cotunnite (PbCl2) [Pnma]; r2SCAN+rVV10; elastic stiffness C11 48.2 GPa; elastic stiffness C12 28.5 GPa; elastic stiffness C13 18.9 GPa; elastic stiffness C22 51.4 GPa; elastic stiffness C23 26.6 GPa; elastic stiffness C33 53.8 GPa
Ca2YRuO6 [P21/c, #14]; r2SCAN; elastic stiffness C11 235 GPa; elastic stiffness C12 131 GPa; elastic stiffness C13 85.5 GPa; elastic stiffness C22 274 GPa; elastic stiffness C23 83.8 GPa; elastic stiffness C33 272 GPa
TiMnPd2 [I4/mmm, #139]; r2SCAN; elastic stiffness C11 195 GPa; elastic stiffness C12 126 GPa; elastic stiffness C13 131 GPa; elastic stiffness C33 242 GPa; elastic stiffness C44 87.8 GPa; elastic stiffness C66 107 GPa
Ti3Co4Ge2Si2 [Immm, #71]; r2SCAN; elastic stiffness C44 98.8 GPa; elastic stiffness C55 96.1 GPa; elastic stiffness C66 126 GPa
BaYCuO3 [Cmcm, #63]; r2SCAN (remark: elastically unstable); elastic stiffness C11 127 GPa; elastic stiffness C12 17.1 GPa; elastic stiffness C13 47.9 GPa; elastic stiffness C22 55.6 GPa; elastic stiffness C23 43.4 GPa; elastic stiffness C33 225 GPa
C8H18MnN16O6 [P-1, #2]; r2SCAN+rVV10; elastic stiffness C45 -0.5 GPa; elastic stiffness C46 0.5 GPa; elastic stiffness C56 -0.2 GPa
Ba2NiPdSb2 [P-6m2, #187]; r2SCAN+rVV10; elastic stiffness C11 102 GPa; elastic stiffness C12 61.5 GPa; elastic stiffness C13 31.7 GPa; elastic stiffness C33 79.4 GPa; elastic stiffness C44 27.0 GPa
Ta6W2Mo [C2/m, #12]; r2SCAN; elastic stiffness C11 351 GPa; elastic stiffness C12 176 GPa; elastic stiffness C13 180 GPa; elastic stiffness C22 348 GPa; elastic stiffness C23 166 GPa; elastic stiffness C33 336 GPa
Bi2Te7Cl8 [P-1, #2]; r2SCAN+rVV10; elastic stiffness C45 1.0 GPa; elastic stiffness C46 -0.1 GPa; elastic stiffness C56 0.9 GPa
C4H4ILiO5 [P21/c, #14]; r2SCAN+rVV10; elastic stiffness C46 0.2 GPa
SrPtGe2 [Cmcm, #63]; r2SCAN; elastic stiffness C44 40.8 GPa; elastic stiffness C55 31.4 GPa; elastic stiffness C66 36.5 GPa
Sr2Ag2SeSF2 [P4mm, #99]; r2SCAN; elastic stiffness C11 116 GPa; elastic stiffness C12 35.7 GPa; elastic stiffness C13 45.6 GPa; elastic stiffness C33 77.9 GPa; elastic stiffness C44 33.0 GPa; elastic stiffness C66 27.9 GPa